Simulation summary

Crystal, Space group, Case, Theory, Remark, Result, measured
AlNi6Sb, P4/mmm, -, r2SCAN, -, resistivity–mean free path product along the worst axis 49.4 ×10⁻¹⁶ Ω m², -
Cu2GaMn, F-43m, -, WC, -, average DOS within approximately ±0.2 eV of the Fermi level 0.405 states/eV per atom; mean magnitude of the group velocity on the Fermi surface 6.255 10⁵ m/s; spin polarisation in the vicinity of the Fermi level -12.14 %; highest spin moment of any atom 3.245 Bohr magnetons, -
ClFeKO6, P312, -, PBE0, -, highest spin moment of any atom 1.818 Bohr magnetons, -
AgBr6CeRb, P-31c, -, r²SCAN+rVV10, -, mh* (ab plane) 12 m₀, -
α-oxalic acid (C2H2O4), -, -, r²SCAN+rVV10, -, zz component of the C electric-field-gradient tensor in its principal axis system 3.64 ×10²¹ V/m²; carbon electric field gradient (EFG) asymmetry parameter 0.60; zz component of the H electric-field-gradient tensor in its principal axis system 2.73 ×10²¹ V/m²; hydrogen electric field gradient (EFG) asymmetry parameter 0.08; modulus of the hydrogen nuclear quadrupole coupling e²Qq/h 0.188 MHz; highest ν_NQR(H) 0.145 MHz, -
LiNO3, R-3c, -, r2SCAN, -, net spin moment 0.00 μ_B/atom, -
Ag2RhZr, I4/mmm, -, r2SCAN, -, real part of the dielectric constant at a wavelength of 633 nm 20; Im(ε) at 633 nm 21, -
P-421m BaSe3(101) on C2/c Bi2Se3O10(100), -, -, r²SCAN+rVV10 with HSE06 band edges, -, barrier height for holes going from BaSe3 to Bi2Se3O10 3.85 eV, -
C11H16O3, C222_1, -, r²SCAN+rVV10, -, mh* along b 5.4 m₀; mh* (∥ a) 8.8 m₀; hole effective mass along [001] 13 m₀, -
Ga4RuY, P2_1/m, -, r2SCAN, -, DOS at EF 0.36 per eV per atom, -
AlCr2FrO8, P-3m1, -, r²SCAN+U, -, aluminum 3p occupation number per atom 0.6; centroid of the occupied Al 3p PDOS (E_VBM = 0) -4.74 eV; chromium 3d occupation number per atom 3.9; centroid of the occupied Cr 3d PDOS (E_VBM = 0) -3.95 eV; oxygen 2p occupation number per atom 4.8; centroid of the occupied O 2p PDOS (E_VBM = 0) -2.47 eV, -
In2O3, -, "diffusion of interstitial P, bixbyite, q=+5", r2SCAN, "r2SCAN's barrier changed by -0.57 eV from the smaller supercell to the larger, so it may not be converged in the cell's size; this method missed its lab check", migration energy for three-dimensional diffusion 1.99 eV, -
AsBa3N, Pnma, -, r²SCAN+rVV10, -, effective electron mass in the a direction 0.53 m₀; electron m* (∥ b) 0.62 m₀; electron effective mass along c 1.7 m₀, -
Mn2Ta3, P4/mmm, -, r2SCAN, -, unscreened free-electron (Drude) plasma energy 4.32 eV; unscreened plasma energy (minimum over polarisation directions) 3.27 eV; lowest plasmon energy 22.16 eV; percentage of solar radiation absorbed by an opaque slab 42 %; fraction of daylight transmitted by a 10-nm-thick film 14 %; bandwidth of hyperbolic dispersion 0.00 eV, -
RhTe2, Pa-3, -, r2SCAN, -, crystal density 8.66 g cm⁻³; decomposition energy ΔEd (compound minus competing phases) 37 meV per atom; E_coh 3.76 eV atom⁻¹; electronic density of states at the Fermi level N(EF) 0.66 per eV per atom, "density = 8.89 g/cm³ (pyrite, polycrystal, X-ray density from lattice parameter)"
GaHf2Si, Amm2, -, r2SCAN, -, crystal density 10.69 g cm⁻³; decomposition energy ΔEd (compound minus competing phases) 9 meV per atom; E_coh 5.81 eV atom⁻¹; electronic density of states at the Fermi level N(EF) 0.38 per eV per atom, -